DFT results

crystal & method & remark & potential of zero charge in RPBE [V] & double layer's capacitance in RPBE [μF/cm²] \\
\hline
B20 CoGe & RPBE & on (110) & -0.01 & 13.7 \\